Computed values

NbRh4Al5 (space group P4/mmm) by r2SCAN meta-GGA => main component Vzz of the EFG tensor at Nb 6.71 ×10²¹ V/m², ηQ(Nb) 0.00, magnitude of the Nb quadrupole coupling constant 51.9 MHz, highest nuclear quadrupole resonance frequency of niobium 8.65 MHz
C12H17NO4 (space group C2/c) by r2SCAN+rVV10 => main component Vzz of the EFG tensor at N -0.24 ×10²¹ V/m², ηQ(N) 0.80, magnitude of the N quadrupole coupling constant 0.116 MHz, highest nuclear quadrupole resonance frequency of nitrogen 0.110 MHz
SrCaLaSbO6 (space group Pc) by r2SCAN meta-GGA => main component Vzz of the EFG tensor at Sr -5.39 ×10²¹ V/m², ηQ(Sr) 0.11, magnitude of the Sr quadrupole coupling constant 39.8 MHz, highest nuclear quadrupole resonance frequency of strontium 6.62 MHz, main component Vzz of the EFG tensor at Ca -0.62 ×10²¹ V/m², ηQ(Ca) 0.93
W2CrAl (space group Immm) by r2SCAN meta-GGA => main component Vzz of the EFG tensor at W 17.3 ×10²¹ V/m², ηQ(W) 0.23, main component Vzz of the EFG tensor at Cr -4.41 ×10²¹ V/m², ηQ(Cr) 0.12, magnitude of the Cr quadrupole coupling constant 16.0 MHz, highest nuclear quadrupole resonance frequency of chromium 8.02 MHz
Rb2GeOSeS (space group C2/m) by r2SCAN+rVV10 => main component Vzz of the EFG tensor at Ge 9.31 ×10²¹ V/m², ηQ(Ge) 0.41, magnitude of the Ge quadrupole coupling constant 44.1 MHz, highest nuclear quadrupole resonance frequency of germanium 7.25 MHz, main component Vzz of the EFG tensor at O -9.39 ×10²¹ V/m², ηQ(O) 0.88
NiS2O6F2 (space group P-3) by r2SCAN+U+rVV10 => main component Vzz of the EFG tensor at F 24.7 ×10²¹ V/m², ηQ(F) 0.00
La6In2CO (space group Fm-3m) by r2SCAN meta-GGA => main component Vzz of the EFG tensor at La -20.3 ×10²¹ V/m², ηQ(La) 0.00, magnitude of the La quadrupole coupling constant 101 MHz, highest nuclear quadrupole resonance frequency of lanthanum 21.6 MHz, main component Vzz of the EFG tensor at In 0.00 ×10²¹ V/m², main component Vzz of the EFG tensor at C 0.00 ×10²¹ V/m²
Pa2SnS6 (space group C2/c) by r2SCAN+rVV10 => main component Vzz of the EFG tensor at Pa 16.1 ×10²¹ V/m², ηQ(Pa) 0.23, main component Vzz of the EFG tensor at Sn 4.65 ×10²¹ V/m², ηQ(Sn) 0.08
Ag2FeGeS4 (space group I-42m) by r2SCAN meta-GGA => main component Vzz of the EFG tensor at Ag -6.04 ×10²¹ V/m², ηQ(Ag) 0.00, main component Vzz of the EFG tensor at Fe -10.9 ×10²¹ V/m², ηQ(Fe) 0.04, main component Vzz of the EFG tensor at Ge 1.11 ×10²¹ V/m², ηQ(Ge) 0.03
HfNbB4 (space group Immm) by r2SCAN meta-GGA => main component Vzz of the EFG tensor at Hf 10.4 ×10²¹ V/m², ηQ(Hf) 0.04, magnitude of the Hf quadrupole coupling constant 845 MHz, highest nuclear quadrupole resonance frequency of hafnium 181 MHz, main component Vzz of the EFG tensor at Nb 4.26 ×10²¹ V/m², ηQ(Nb) 0.18
RbYNiS3 (space group P21/m) by r2SCAN+rVV10 => main component Vzz of the EFG tensor at Rb -3.75 ×10²¹ V/m², ηQ(Rb) 0.11, magnitude of the Rb quadrupole coupling constant 12.1 MHz, highest nuclear quadrupole resonance frequency of rubidium 6.06 MHz, main component Vzz of the EFG tensor at Y 4.22 ×10²¹ V/m², ηQ(Y) 0.21
Ca5CdSe6 (space group C2/m) by r2SCAN+rVV10 => main component Vzz of the EFG tensor at Cd -0.29 ×10²¹ V/m², ηQ(Cd) 0.22
VCoRhZn (space group P4mm) by r2SCAN meta-GGA => main component Vzz of the EFG tensor at V 1.93 ×10²¹ V/m², ηQ(V) 0.20, magnitude of the V quadrupole coupling constant 2.43 MHz, highest nuclear quadrupole resonance frequency of vanadium 0.518 MHz, main component Vzz of the EFG tensor at Co 0.37 ×10²¹ V/m², ηQ(Co) 0.21
Ca2Si (space group P6_3/mmc) by r2SCAN meta-GGA => main component Vzz of the EFG tensor at Si 1.55 ×10²¹ V/m², ηQ(Si) 0.00
Na2Rh2NpS6 (space group C2/m) by r2SCAN meta-GGA => main component Vzz of the EFG tensor at Na -0.75 ×10²¹ V/m², ηQ(Na) 0.37, magnitude of the Na quadrupole coupling constant 1.90 MHz, highest nuclear quadrupole resonance frequency of sodium 0.969 MHz, main component Vzz of the EFG tensor at Rh -1.05 ×10²¹ V/m², ηQ(Rh) 0.56
YTiSb (space group P4/nmm) by r2SCAN meta-GGA => main component Vzz of the EFG tensor at Y -3.00 ×10²¹ V/m², ηQ(Y) 0.00, main component Vzz of the EFG tensor at Ti 0.88 ×10²¹ V/m², ηQ(Ti) 0.36, magnitude of the Ti quadrupole coupling constant 5.23 MHz, highest nuclear quadrupole resonance frequency of titanium 1.11 MHz
EuNi2B2C (space group I4/mmm) by r2SCAN meta-GGA => main component Vzz of the EFG tensor at Ni 2.47 ×10²¹ V/m², ηQ(Ni) 0.01, magnitude of the Ni quadrupole coupling constant 9.69 MHz, highest nuclear quadrupole resonance frequency of nickel 4.84 MHz, main component Vzz of the EFG tensor at B -1.32 ×10²¹ V/m², ηQ(B) 0.00
Fe3GaGe2 (space group P6/mmm) by r2SCAN meta-GGA => main component Vzz of the EFG tensor at Fe -2.87 ×10²¹ V/m², ηQ(Fe) 0.59, main component Vzz of the EFG tensor at Ga 22.2 ×10²¹ V/m², ηQ(Ga) 0.00, magnitude of the Ga quadrupole coupling constant 91.6 MHz, highest nuclear quadrupole resonance frequency of gallium 45.8 MHz
Cu3GeSe3S (space group Cm) by r2SCAN meta-GGA => main component Vzz of the EFG tensor at Ge 0.30 ×10²¹ V/m², ηQ(Ge) 0.38, magnitude of the Ge quadrupole coupling constant 1.43 MHz, highest nuclear quadrupole resonance frequency of germanium 0.236 MHz, main component Vzz of the EFG tensor at S 12.0 ×10²¹ V/m², ηQ(S) 0.06
K2Zn3SiAs4 (space group C222) by r2SCAN meta-GGA => main component Vzz of the EFG tensor at As 9.98 ×10²¹ V/m², ηQ(As) 0.37, magnitude of the As quadrupole coupling constant 75.0 MHz, highest nuclear quadrupole resonance frequency of arsenic 38.4 MHz
Ni5AlP2 (space group Immm) by r2SCAN meta-GGA => main component Vzz of the EFG tensor at Al 2.32 ×10²¹ V/m², ηQ(Al) 0.02, magnitude of the Al quadrupole coupling constant 8.21 MHz, highest nuclear quadrupole resonance frequency of aluminum 2.46 MHz, main component Vzz of the EFG tensor at P -4.72 ×10²¹ V/m², ηQ(P) 0.13
LaMn6As4 (space group P-6m2) by r2SCAN meta-GGA => main component Vzz of the EFG tensor at La -6.66 ×10²¹ V/m², ηQ(La) 0.01, magnitude of the La quadrupole coupling constant 33.2 MHz, highest nuclear quadrupole resonance frequency of lanthanum 7.11 MHz
Ca6Ge2NF (space group Fm-3m) by r2SCAN meta-GGA => main component Vzz of the EFG tensor at Ca -2.85 ×10²¹ V/m², ηQ(Ca) 0.00, magnitude of the Ca quadrupole coupling constant 2.81 MHz, highest nuclear quadrupole resonance frequency of calcium 0.602 MHz, main component Vzz of the EFG tensor at Ge 0.00 ×10²¹ V/m², main component Vzz of the EFG tensor at N 0.00 ×10²¹ V/m²
CaCu5Si2 (space group Immm) by r2SCAN meta-GGA => main component Vzz of the EFG tensor at Ca -1.30 ×10²¹ V/m², ηQ(Ca) 0.82, magnitude of the Ca quadrupole coupling constant 1.28 MHz, highest nuclear quadrupole resonance frequency of calcium 0.255 MHz, main component Vzz of the EFG tensor at Si -1.64 ×10²¹ V/m², ηQ(Si) 0.87
La4NiAl12 (space group Im-3m) by r2SCAN meta-GGA => main component Vzz of the EFG tensor at La 5.44 ×10²¹ V/m², ηQ(La) 0.00, magnitude of the La quadrupole coupling constant 27.1 MHz, highest nuclear quadrupole resonance frequency of lanthanum 5.80 MHz, main component Vzz of the EFG tensor at Ni 0.00 ×10²¹ V/m²
ScPd6Al5 (space group Cmmm) by r2SCAN meta-GGA => main component Vzz of the EFG tensor at Sc 0.60 ×10²¹ V/m², ηQ(Sc) 0.85, magnitude of the Sc quadrupole coupling constant 3.21 MHz, highest nuclear quadrupole resonance frequency of scandium 0.635 MHz
Ca2ZnGe2 (space group C2/m) by r2SCAN meta-GGA => main component Vzz of the EFG tensor at Zn -2.22 ×10²¹ V/m², ηQ(Zn) 0.07, magnitude of the Zn quadrupole coupling constant 6.55 MHz, highest nuclear quadrupole resonance frequency of zinc 1.96 MHz
Ba2Rh3Bi4 (space group Fmmm) by r2SCAN+rVV10 => main component Vzz of the EFG tensor at Ba 12.4 ×10²¹ V/m², ηQ(Ba) 0.01, magnitude of the Ba quadrupole coupling constant 71.0 MHz, highest nuclear quadrupole resonance frequency of barium 35.5 MHz, main component Vzz of the EFG tensor at Bi -42.8 ×10²¹ V/m², ηQ(Bi) 0.19
NiAuTe2 (space group R-3m) by r2SCAN+rVV10 => main component Vzz of the EFG tensor at Ni 3.11 ×10²¹ V/m², ηQ(Ni) 0.00, magnitude of the Ni quadrupole coupling constant 12.2 MHz, highest nuclear quadrupole resonance frequency of nickel 6.10 MHz, ηQ(Te) 0.00
BaMg3Ag2 (space group C2/m) by r2SCAN meta-GGA => main component Vzz of the EFG tensor at Ba -4.82 ×10²¹ V/m², ηQ(Ba) 0.16, magnitude of the Ba quadrupole coupling constant 27.5 MHz, highest nuclear quadrupole resonance frequency of barium 13.8 MHz
Y2PdGa2 (space group C2/m) by r2SCAN meta-GGA => main component Vzz of the EFG tensor at Pd 6.39 ×10²¹ V/m², ηQ(Pd) 0.43, magnitude of the Pd quadrupole coupling constant 102 MHz, highest nuclear quadrupole resonance frequency of palladium 29.6 MHz
CsK2AlO3 (space group C2/m) by r2SCAN meta-GGA => main component Vzz of the EFG tensor at Cs 4.04 ×10²¹ V/m², ηQ(Cs) 0.93, magnitude of the Cs quadrupole coupling constant 0.335 MHz, highest nuclear quadrupole resonance frequency of cesium 0.065 MHz, main component Vzz of the EFG tensor at Al 2.90 ×10²¹ V/m², ηQ(Al) 0.04